According to r2SCAN meta-GGA, BaUO4 (Pbcm) has a r2SCAN phonon thermal conductivity in the a direction at 300 K from Boltzmann transport theory of 2.00 W/(m·K), a phonon thermal conductivity along b at 300 K from r²SCAN Boltzmann transport calculations of 3.16 W/(m·K), a c-axis phonon thermal conductivity κ$_{ph}$ at T = 300 K (Boltzmann transport equation, r²SCAN meta-GGA) of 3.17 W/(m·K), a MFP below which phonons contribute 50% of κ$_{lat}$ at 300 K (r²SCAN, BTE) of 10.9 nm, an isotopically pure average lattice thermal conductivity at 300 K (r2SCAN, BTE) of 2.80 W/(m·K) and a 4-phonon to total scattering rate ratio for heat-carrying modes (phonon BTE, r2SCAN, 300 K) of 10.3 %.

According to DFT (PBEsol), PbNb$_2$V$_2$O$_{11}$ (No. 166) has an average volume per atom of 15 A^3/atom.

According to PET-OMat-S (machine-learned potential), AuInAg2 (P4/mmm) has an average volume per atom of 19 A^3/atom.

At the r2SCAN+rVV10 level, HgCd$_4$S$_5$ (No. 160) shows a highest lattice vibrational frequency of 300 cm^-1, a phonon band centre of 169 cm^-1, a Debye temperature θ$_D$ from the average phonon frequency of 324 K, a largest gap in the vibrational density of states (VDOS) of 52 cm^-1, a zero-point energy (ZPE) of 31.4 meV per atom and a specific heat at constant volume at 298 K of 0.286 J/g·K.

According to r2SCAN+rVV10, MgSiS$_3$ (No. 11) (for T = 600 K) has an ω at 50% κ$_{ph}$ accumulation (100 nm grains) of 79 cm^-1 and an ω at 90% κ$_{ph}$ accumulation (100 nm grains) of 378 cm^-1.

At the r2SCAN+U level, AcFeO$_3$ (No. 221) shows a magnitude of the Fe spin magnetic moment with spin-orbit coupling of 3.89 μ_B.

At the r2SCAN meta-GGA level, Ti$_2$Ni$_2$Ga (No. 127) shows a number of 3d electrons per titanium atom in filled states of 2.9, a centre of gravity of the occupied Ti 3d states with respect to the Fermi energy of -2.21 eV, a number of 3d electrons per nickel atom in filled states of 8.8, a centre of gravity of the occupied Ni 3d states with respect to the Fermi energy of -2.56 eV, a number of 4s electrons per gallium atom in filled states of 1.2 and a centre of gravity of the occupied Ga 4s states with respect to the Fermi energy of -7.04 eV.

At the r2SCAN with HSE06 band edges level, an Al$_{Sn}$ center in Zn$_2$SnSiP$_4$ (No. 82) (at the chemical potential limit most favorable to the defect) shows a defect formation energy at mid-gap of -0.06 eV.

According to r2SCAN meta-GGA, Sc$_2$IrGe$_3$ (No. 8) has an average interband ε₂ between 800 and 2500 nm of 41.

According to r2SCAN + spin-orbit coupling, electrons in cubic SrSnO3 (Pm-3m) has a max. power factor/τ (T = 300 K) of 2.0 ×10¹⁰ W/(m K² s), a max. power factor/τ (T = 600 K) of 5.5 ×10¹⁰ W/(m K² s) and a max. power factor/τ (T = 900 K) of 10 ×10¹⁰ W/(m K² s).

At the HSE06 hybrid DFT level, NaFe$_2$IO$_6$ (No. 146) shows a lowest ω$_{opt}$(Γ) (< 0 if imaginary) of 106.7 cm^-1.

At the r2SCAN meta-GGA level, HfNi$_6$Si$_4$ (No. 187) shows a PDOS(E$_F$) of hafnium 5d orbitals per eV per atom of Hf of 1.29, a PDOS(E$_F$) of nickel 3d orbitals per eV per atom of Ni of 0.72 and a PDOS(E$_F$) of silicon 3p orbitals per eV per atom of Si of 0.31.